Crystal & Symmetry & Functional & Longitudinal speed of sound [km/s] & Transverse speed of sound [km/s] & Debye temperature [K] \\
\hline
Mn$_3$Sn & P6$_3$/mmc, hexagonal & BLYP & 4.19 & 2.26 & 301 \\